DFT results

crystal & space group & theory & nearest neighbours (Mg–Pt) [Å] & nearest neighbours (Mg–Si) [Å] & nearest neighbours (Y–Pt) [Å] \\
\hline
hexagonal PtMg$_{3}$Y$_{3}$Si$_{2}$ & P$\bar{6}$2m, #189 & DFT-r2SCAN & 2.74 & 2.81 & 3.00 \\